First-principles data

Task: estimate the r²SCAN fit to orders, Monte Carlo result for BaFeO$_3$ (R3m, no. 160) (transition: Curie).
Answer: Curie temperature by the fit to orders 399 K
Measurements on BaFeO3 (phase not stated) find a Curie temperature of 180 K.

Task: estimate the DFT-PBE result for Cs2HfTe3 (Cmcm).
Answer: density 5.24 g/cm³, energy above competing phases 17 meV/atom, cohesive energy 3.43 eV/atom and states at Fermi level 0.09 per eV per atom

Q: What does PBEsol+DMFT at 600 K give for Ba$_2$MnO$_3$ (P$\bar{1}$, no. 2) (double counting: following, kelvin: 600)?
A: The magnetic ions' share of the states at the poorer edge of the gap by DMFT, taken as 0 if there is no gap or a wide band sets it is 26 %.

Task: estimate the r²SCANh result for Cu$_4$TiS$_4$ (I$\bar{4}$2m, no. 121).
Answer: calculated band gap 2.24 eV

Task: estimate the r²SCAN+rVV10 result for ZrNiAl (P$\bar{6}$2m, no. 189).
Answer: density 6.22 g/cm³, energy above competing phases -60 meV/atom, cohesive energy 5.55 eV/atom and states at Fermi level 0.34 per eV per atom

Task: estimate the r²SCAN+D4 result for LuCuSe2 (Pnma).
Answer: net magnetic moment 0.00 μB/atom

Task: estimate the DFT-HSE06 result for Cd(NH3)2Br2 (Cmm2).
Answer: calculated least direct gap 4.58 eV

Task: estimate the PET-OMat-S (machine-learned potential) result for Ag (-1% isotropic strain within the (001) plane).
Answer: energy relative to the unstrained cell 0.752 meV/atom and mean in-plane stress, positive in tension -0.693 GPa

Task: estimate the r²SCAN with independent particles and HSE06's gap, at long wavelengths result for SrCaSi (Pnma) (gap: HSE06, wavelength: 589, thickness: 500).
Answer: long-wave refractive index by independent particles 3.51 and long-wave birefringence by independent particles 0.015

Q: What does r²SCAN+rVV10 give for NiNbTe$_2$ (Pmna, no. 53)?
A: The formation energy is -0.49 eV/atom.

Q: What does DFT-r2SCAN give for BeRh$_2$O$_4$ (Fd$\bar{3}$m, no. 227) (temperature: 300)?
A: The lattice thermal conductivity in its best direction at 300 K by the Boltzmann equation in r2SCAN is 33.95 W/(m K), the mean lattice thermal conductivity with one isotope of each element at 300 K by the Boltzmann equation in r2SCAN is 33.99 W/(m K), the share of the heat-carrying phonons' scattering that is by four-phonon collisions at 300 K by the Boltzmann equation in r2SCAN is 2 % and the free path beyond which half of the heat is carried at 300 K by the Boltzmann equation in r2SCAN is 72.0 nm.

Q: What does DFT-r2SCAN give for SiICl (C2/m, no. 12)?
A: The net magnetic moment is 0.00 μB/atom.

Task: estimate the DFT-r2SCAN result for Ba4Ta2O9 (P63/m).
Answer: formation energy -3.23 eV/atom

Q: What does DFT (LDA) give for NaZnAs (P4/nmm, no. 129) (at the lattice parameters of NaZnSb) (remark: doubtful: the gap is so narrow that the bands may be crossed or inverted)?
A: The calculated smallest direct gap is 0.046 eV.

Task: estimate the DFT-r2SCAN result for TiTaC2 (P4/mmm).
Answer: density 9.85 g/cm³, energy above competing phases -1 meV/atom, cohesive energy 7.87 eV/atom and states at Fermi level 0.29 per eV per atom

Task: estimate the r²SCAN+rVV10 result for Sr3O2I2 (C2/m).
Answer: volume 27.9 Å³/atom

Task: estimate the DFT-r2SCAN result for Fe$_5$Si$_3$ (Cmcm, no. 63).
Answer: net magnetic moment 0.00 μB/atom
In the lab, Fe5Si3 (D8_8 (Mn5Si3 type), P63/mcm) shows a saturation moment per atom of 0.606 μB (0 K).

Task: estimate the DFT-r2SCAN result for Sr(SCN)$_2$ (C2/m, no. 12).
Answer: calculated band gap 3.71 eV

Task: estimate the r²SCAN, averaged at 300 K result for elpasolite Cs$_2$AgBiCl$_6$.
Answer: mean hole mass 0.49 mₑ

Q: What does PET-OMAD-S (machine-learned potential) give for PtAu (P4/mmm)?
A: The volume is 15.9 Å³/atom.

Q: What does DFT-r2SCAN give for BaCaCoN2 (C2/m)?
A: The net magnetic moment is 0.00 μB/atom.

Task: estimate the DFT-PBEsol result for Na$_3$Li$_4$Zn$_3$Cl$_{13}$ (P6$_3$, no. 173).
Answer: formation energy -1.58 eV/atom

Q: What does DFT-r2SCAN give for AcHO (Pnma, no. 62)?
A: The net magnetic moment is 0.00 μB/atom.

Q: What does r²SCAN+rVV10 give for SbVS$_4$ (P$\bar{6}$m2, no. 187) (at the lattice parameters of SbNbS$_4$)?
A: The net magnetic moment is 0.18 μB/atom.